ytterbium(II) borohydride [P4$_2$/m] / r²SCAN / E$_{hull}$ 14 meV per atom / cohesive energy (E$_{coh}$) 3.38 eV/atom / mass density 3.54 g/cm3 / formation enthalpy with spin-orbit coupling -0.363 eV/atom
ordered NaAuSe$_{1.5}$S$_{0.5}$ [Amm2] / GGA-PBEsol / lowest zone-centre optic mode frequency (negative when imaginary) -26.84 1/cm